{"compound": "Ba2 Cu1 Ge2 Zn1", "space_group": "P6̄m2", "method": "DFT (PBEsol)", "unit cell volume (Z = 1) [Å³]": 155.1}
{"compound": "AgAl5", "space_group": "P-3m1", "method": "MS-PBEl", "unit cell volume (Z = 1) [Å³]": 99.15, "volume per atom [Å³]": 16.53}